Simulation summary

At the PBEsol level, W5Pt [No. 65] shows a Debye characteristic temperature from elastic data of 279.3 K.